Simulation summary

r²SCAN+rVV10 gives ordered Hf₀.₂₅Zr₀.₇₅Se₂ [R3̄m] a magnitude of e²qQ/h at the Zr site of 8.63 MHz and a highest nuclear quadrupole resonance frequency of zirconium of 2.58 MHz.

r2SCAN gives HfTi2Mo [P4/mmm] a perceptual lightness L* of 79, a CIELAB a* of 1, a b* value of 2 and a C* of 2.

r2SCAN predicts that the (101̄1) facet of ordered Hf₀.₅Zr₀.₅N [P6₃/mmc] (terminated by a half layer of Hf over Zr) has a directionally averaged tensile surface stress of 2.3 N/m.

r2SCAN gives Sc3OsO [Cmcm] an interband ε_2 at 3 eV of 13 and an interband ε_2 at 5 eV of 9.3.

r2SCAN predicts that SrSnSi₃O₉ [P6̄c2] (remark: signs depend on the cell's orientation) has a piezoelectric charge constant (d22) of 1.0 pC/N.

r2SCAN predicts that Cu₂AuGaSe₄ [I4̄2m] has a per-atom electron population of the occupied Ga(4p) states of 1.7, a per-atom electron population of the occupied Se(4p) states of 4.6 and a normalized first moment of the occupied Se 4p projected density of states about E_F of -3.38 eV.

r²SCAN shifted to the HSE06 gap gives Cs2CaRuH6 [P-3m1] a calculated absorption onset relative to the band gap of 0.65 eV, a direct optical absorption onset E_onset at 10 μm⁻¹ of 4.49 eV, a coefficient of direct absorption for 589 nm light of 0.00 per μm and an ideal solar cell efficiency for a 0.5 μm thick absorber with direct absorption only of 3.3 %.

r²SCAN-L predicts that AgCuGa2O4 [P-6m2] (at 4.5 GPa) has a calculated direct band gap of 1.344 eV.

Boltzmann equation in the hybrid HSE06 predicts that BaBi₂O₆ [P3̄1m] (temperature: 300) has an average lattice thermal conductivity at room temperature from the Boltzmann transport equation (HSE06) of 4.57 W/mK, a smallest principal value of the HSE06 BTE lattice thermal conductivity tensor at room temperature of 2.61 W/mK, a HSE06 Boltzmann-transport lattice thermal conductivity anisotropy (highest/lowest direction) at room temperature of 2.13, a mean relative phonon linewidth at room temperature (BTE, HSE06) of 1.35 % and an off-diagonal fraction κ_OD/κ_L at room temperature from phonon Boltzmann transport at the HSE06 level of 2.98 %.

r2SCAN predicts that MnCo₅Ga₂ [I4/mmm] has an average formation energy E_f for a vacancy set of 1.08 eV.

r2SCAN predicts that the (312) facet of Ho₂Pt [I4/mcm] has a work function φ of 2.88 eV.

r²SCAN+rVV10 with HSE06 band edges gives Zn vacancy in CdZnTe2 [I-42d] (in the growth that favours it most) a formation energy in the +4 charge state with the Fermi level at the valence band maximum of 2.73 eV, a formation energy in the +3 charge state with the Fermi level at the valence band maximum of 2.21 eV, a formation energy in the +2 charge state with the Fermi level at the valence band maximum of 2.10 eV, a formation energy in the +1 charge state with the Fermi level at the valence band maximum of 1.92 eV, a formation energy in the 0 charge state with the Fermi level at the valence band maximum of 1.86 eV and a formation energy in the -1 charge state with the Fermi level at the valence band maximum of 2.12 eV.